Simulation summary

* La3MnAlSe7 (P63): r2SCAN+rVV10 maximum spin moment within an atomic sphere 4.32 Bohr magnetons, average spin splitting in the highest 1 eV of occupied states 0.029 eV, mean spin-splitting energy over the first 1 eV of the unoccupied bands 0.007 eV, energy of the most stable non-altermagnetic spin configuration with respect to the most stable altermagnetic one 0.1 meV per magnetic atom
* Ba3SrOs2O9 (P-3m1): r2SCAN maximum spin moment within an atomic sphere 1.15 Bohr magnetons
* MnNiPd3 (Cmcm): r2SCAN maximum spin moment within an atomic sphere 4.01 Bohr magnetons
* Sc6Si2Bi (Immm): r2SCAN maximum spin moment within an atomic sphere 0.43 Bohr magnetons, energy of the most stable non-altermagnetic spin configuration with respect to the most stable altermagnetic one -32 meV per magnetic atom
* BiFe2GaO6 (C2/c): r2SCAN+U maximum spin moment within an atomic sphere 3.82 Bohr magnetons, average spin splitting in the highest 1 eV of occupied states 0.046 eV, mean spin-splitting energy over the first 1 eV of the unoccupied bands 0.034 eV, energy of the most stable non-altermagnetic spin configuration with respect to the most stable altermagnetic one 1.2 meV per magnetic atom
* Ta2CoB2 (P4/mbm): r2SCAN maximum spin moment within an atomic sphere 1.62 Bohr magnetons, energy of the most stable non-altermagnetic spin configuration with respect to the most stable altermagnetic one -31 meV per magnetic atom
* LiGdSe2 (R-3m): r2SCAN maximum spin moment within an atomic sphere 6.99 Bohr magnetons
* Lu2MgCrO6 (P-1): r2SCAN+U maximum spin moment within an atomic sphere 1.68 Bohr magnetons
* Sc3CoSi3 (C2/m): r2SCAN maximum spin moment within an atomic sphere 0.70 Bohr magnetons
* Cu2FeTi3S8 (R-3m): r2SCAN maximum spin moment within an atomic sphere 3.54 Bohr magnetons
* V4CrSi3 (I4/mcm): r2SCAN maximum spin moment within an atomic sphere 1.68 Bohr magnetons
* Yb4Mn2Sn5 (C2/m): r2SCAN maximum spin moment within an atomic sphere 4.04 Bohr magnetons
* K3Sr2UTe6 (C2/m): r2SCAN+rVV10 maximum spin moment within an atomic sphere 1.70 Bohr magnetons
* Li3MnN2 (Cmcm): r2SCAN maximum spin moment within an atomic sphere 1.56 Bohr magnetons
* Na3Tc2O6 (C2/m): r2SCAN maximum spin moment within an atomic sphere 1.37 Bohr magnetons
* Nb2Ni9Pd (P4/mmm): r2SCAN maximum spin moment within an atomic sphere 0.60 Bohr magnetons
* Fe2NiGe2 (Pmma): r2SCAN maximum spin moment within an atomic sphere 2.40 Bohr magnetons, energy of the most stable non-altermagnetic spin configuration with respect to the most stable altermagnetic one -210 meV per magnetic atom
* NaCuPaSe3 (Cmcm): r2SCAN maximum spin moment within an atomic sphere 0.98 Bohr magnetons
* Zn2FeAl3O8 (R-3m): r2SCAN+U maximum spin moment within an atomic sphere 4.00 Bohr magnetons
* NiGa(BO3)2 (P-1): r2SCAN+U maximum spin moment within an atomic sphere 1.10 Bohr magnetons
* Rb4Fe2S5 (P-1): r2SCAN+rVV10 maximum spin moment within an atomic sphere 3.44 Bohr magnetons
* CaLaMo2O8 (I-4): r2SCAN+U maximum spin moment within an atomic sphere 0.46 Bohr magnetons
* Ti5RhPd4 (P4/mmm): r2SCAN maximum spin moment within an atomic sphere 0.65 Bohr magnetons
* CuMgPdO4 (Imma): r2SCAN+U maximum spin moment within an atomic sphere 0.70 Bohr magnetons, energy of the most stable non-altermagnetic spin configuration with respect to the most stable altermagnetic one -11 meV per magnetic atom